Simulation summary

Within r2SCAN+D3, the potassium zirconium iodide KZr3I6 in P-1, No. 2 (spin-paired calculation) is found to have a crystal density of 5.14 g/cm3.
Within r²SCAN, the lithium germanide Li7Ge2 in Cmmm, No. 65 is found to have a crystal density of 2.38 g/cm3, a ΔE vs. competing phases of 19 meV atom⁻¹, an E_coh per atom of 2.43 eV atom⁻¹ and a DOS at the Fermi level of 0.11 per eV per atom. As measured, it has a density of 2.25 g/cm³.
Within r²SCAN, the ruthenium phosphide RuP4 in C2/c, No. 15 is found to have a crystal density of 4.70 g/cm3, a ΔE vs. competing phases of 19 meV atom⁻¹ and an E_coh per atom of 4.48 eV atom⁻¹. Measurements on RuP4 (r (CdP4 type), P21/c) find a density of 4.86 g/cm³ (298 K, X-ray density).
Within r2SCAN+rVV10, hexagonal H3LaO3 in P63/m, No. 176 is found to have a crystal density of 4.50 g/cm3, a ΔE vs. competing phases of -58 meV atom⁻¹ and an E_coh per atom of 4.95 eV atom⁻¹. In the lab, it shows a density of 4.445 g/cm³ (hexagonal).
Within r²SCAN, ThTaN3 in R-3c is found to have a crystal density of 11.54 g/cm3 and an E_coh per atom of 7.34 eV atom⁻¹.
PbSb2Te4 in R-3m, No. 166 was studied in rev-vdW-DF2, where its crystal density equals 6.92 g/cm3.
the lanthanum yttrium iodide LaYI3 in C2/m, No. 12 was studied in r2SCAN+rVV10, where its crystal density equals 5.18 g/cm3, its ΔE vs. competing phases equals 60 meV atom⁻¹ and its E_coh per atom equals 3.96 eV atom⁻¹.
Within r²SCAN, the zirconium tin oxide Zr5Sn3O in P63/mcm, No. 193 is found to have a crystal density of 7.74 g/cm3, a ΔE vs. competing phases of 13 meV atom⁻¹, an E_coh per atom of 5.71 eV atom⁻¹ and a DOS at the Fermi level of 0.56 per eV per atom.
Within r²SCAN, AsErTe in Pnma, No. 62 is found to have a crystal density of 8.28 g/cm3 and a ΔE vs. competing phases of -3 meV atom⁻¹.
the lanthanum magnesium indium telluride LaMg2InTe4 in R3m, No. 160 was studied in r2SCAN+rVV10, where its crystal density equals 4.73 g/cm3, its ΔE vs. competing phases equals 120 meV atom⁻¹ and its E_coh per atom equals 3.62 eV atom⁻¹.
the rubidium aluminum arsenide RbAlAs2 in Fmmm, No. 69 was studied in r2SCAN+rVV10, where its crystal density equals 3.80 g/cm3, its ΔE vs. competing phases equals 223 meV atom⁻¹ and its E_coh per atom equals 3.07 eV atom⁻¹.
Within GGA-PBE, the barium gold phosphide Ba7Au5P6 in P3m1, No. 156 (spin-paired calculation) is found to have a crystal density of 6.60 g/cm3, an E_coh per atom of 3.63 eV atom⁻¹ and a DOS at the Fermi level of 0.21 per eV per atom.
Within r²SCAN, B2Ni5Si in I4/mcm, No. 140 is found to have a crystal density of 7.65 g/cm3, a ΔE vs. competing phases of 31 meV atom⁻¹, an E_coh per atom of 5.40 eV atom⁻¹ and a DOS at the Fermi level of 0.45 per eV per atom.
Within r²SCAN, the lithium telluride LiTe in P63/mmc, No. 194 is found to have a crystal density of 4.31 g/cm3, a ΔE vs. competing phases of 87 meV atom⁻¹, an E_coh per atom of 2.73 eV atom⁻¹ and a DOS at the Fermi level of 0.34 per eV per atom.
the aluminum telluride Al2Te5 in C2/m, No. 12 was studied in r2SCAN+rVV10, where its crystal density equals 5.05 g/cm3, its ΔE vs. competing phases equals -8 meV atom⁻¹ and its E_coh per atom equals 3.24 eV atom⁻¹.
Within r²SCAN, intermetallic NbCoSn in F-43m, No. 216 is found to have a crystal density of 8.62 g/cm3, a ΔE vs. competing phases of -157 meV atom⁻¹ and an E_coh per atom of 5.11 eV atom⁻¹. As measured, it has a density of 8.54 g/cm³ (MgAgAs type, X-ray density).
BrClFe in P2221, No. 17 was studied in r²SCAN, where its crystal density equals 3.34 g/cm3, its ΔE vs. competing phases equals 51 meV atom⁻¹ and its E_coh per atom equals 3.29 eV atom⁻¹.
Within r2SCAN+rVV10, Sn3Mo4Te8Cl6 in P312 is found to have a crystal density of 5.39 g/cm3, a ΔE vs. competing phases of 68 meV atom⁻¹ and an E_coh per atom of 3.60 eV atom⁻¹.
Tl2AuGaSe4 in I4/mcm was studied in r2SCAN+rVV10, where its crystal density equals 7.82 g/cm3, its ΔE vs. competing phases equals 0 meV atom⁻¹ and its E_coh per atom equals 3.26 eV atom⁻¹.
intermetallic Y2Pt4CdIn in P4/mmm, No. 123 was studied in r²SCAN, where its crystal density equals 12.79 g/cm3, its E_coh per atom equals 5.24 eV atom⁻¹ and its DOS at the Fermi level equals 0.436 per eV per atom.
ordered Na0.25Li0.75SiF5 in I41/a, No. 88 was studied in r²SCAN, where its crystal density equals 2.85 g/cm3, its ΔE vs. competing phases equals 47 meV atom⁻¹ and its E_coh per atom equals 4.83 eV atom⁻¹.
Ba2SrH6 in P-62m was studied in r²SCAN, where its crystal density equals 4.02 g/cm3, its ΔE vs. competing phases equals 5 meV atom⁻¹ and its E_coh per atom equals 2.85 eV atom⁻¹.
Within r²SCAN, the samarium protactinium phosphide SmPaP2 in R-3m, No. 166 is found to have a crystal density of 7.94 g/cm3, a ΔE vs. competing phases of 23 meV atom⁻¹ and a DOS at the Fermi level of 0.85 per eV per atom.
Within GGA-PBE, orthorhombic perovskite O3ScSm is found to have a crystal density of 6.25 g/cm3 and a ΔE vs. competing phases of -1 meV atom⁻¹.